{"compound": "BeGeN₂", "space_group": "Pna2₁, No. 33", "method": "r²SCAN+U", "magnetic moment per formula unit [μB]": 0.00}
{"compound": "UNTe", "space_group": "P4/nmm, No. 129", "method": "LDA (VWN)", "magnetic moment per formula unit [μB]": 1.00}
{"compound": "half-Heusler ZrPdSn", "method": "r²SCAN", "magnetic moment per formula unit [μB]": 0.00}
{"compound": "Sc-Co-Pt-Ga compound ScCoPtGa", "space_group": "F4̄3m, No. 216", "method": "mTASK", "remark": "other calculations of this phase find no net moment", "magnetic moment per formula unit [μB]": 1.10}
{"compound": "MnV4O5", "space_group": "Immm", "method": "r²SCAN+U", "magnetic moment per formula unit [μB]": 0.00}
{"compound": "K₆Be₄O(CO₃)₆", "space_group": "R3̄, No. 148", "method": "r²SCAN", "magnetic moment per formula unit [μB]": 0.00}
{"compound": "Ga₂SiSe", "space_group": "I4̄2d, No. 122", "method": "r²SCAN+rVV10", "magnetic moment per formula unit [μB]": 0.00}
{"compound": "Ba2Sr3Pd", "space_group": "Cmcm", "method": "r²SCAN", "magnetic moment per formula unit [μB]": 0.00}
{"compound": "Co-Ir compound Co₃Ir", "space_group": "P6̄m2, No. 187", "method": "r²SCAN+rVV10", "magnetic moment per formula unit [μB]": 6.06}
{"compound": "NaIrS2", "space_group": "R-3m", "method": "r²SCAN+rVV10", "magnetic moment per formula unit [μB]": 0.00}
{"compound": "CaPrSi3", "space_group": "P21/m", "method": "r²SCAN", "remark": "4f moments left out", "magnetic moment per formula unit [μB]": 0.00}
{"compound": "Sr₃MnO₅ (strontium manganese oxide)", "space_group": "P4/mmm, No. 123", "method": "r²SCAN+U", "magnetic moment per formula unit [μB]": 0.00}
{"compound": "U2N3", "space_group": "P-3m1", "method": "PBEsol+SOC", "magnetic moment per formula unit [μB]": 2.43}
{"compound": "Ta₃VC₄ (tantalum vanadium carbide)", "space_group": "Pm3̄m, No. 221", "method": "r²SCAN", "magnetic moment per formula unit [μB]": 0.00}
{"compound": "LiRhSe₂ (lithium rhodium selenide)", "space_group": "P3̄m1, No. 164", "method": "r²SCAN", "magnetic moment per formula unit [μB]": 0.00}
{"compound": "K₂MnSe₂ (potassium manganese selenide)", "space_group": "Ibam, No. 72", "method": "r²SCAN+rVV10", "magnetic moment per formula unit [μB]": 0.00}